{"formula": "Si6TaV2", "sg": "C222, #21", "xc": "MACE-MPA-0 (machine-learned potential)", "formation energy per atom [eV atom⁻¹]": -0.47}
{"formula": "Cl36GdLiPb4Th6", "sg": "P3, #143", "xc": "r2SCAN+rVV10", "formation energy per atom [eV atom⁻¹]": -2.22}
{"formula": "Ni2PtTi3", "sg": "P2/m, #10", "xc": "DFT (r2SCAN)", "formation energy per atom [eV atom⁻¹]": -0.57}
{"formula": "N6Nb5Ta", "sg": "P-62m, #189", "xc": "PET-OMat-S (machine-learned potential)", "formation energy per atom [eV atom⁻¹]": -1.08}
{"formula": "BaO3Sn2", "sg": "C2/c, #15", "xc": "DFT (r2SCAN)", "formation energy per atom [eV atom⁻¹]": -1.97}
{"formula": "In2La5Si", "sg": "Pbam, #55", "xc": "DFT (r2SCAN)", "formation energy per atom [eV atom⁻¹]": -0.56}
{"formula": "AlAs3Mn3", "sg": "P42/mnm, #136", "xc": "r2SCAN+rVV10", "formation energy per atom [eV atom⁻¹]": -0.40}
{"formula": "C12H26N6O8", "sg": "P-1, #2", "xc": "r2SCAN+rVV10", "formation energy per atom [eV atom⁻¹]": -0.54}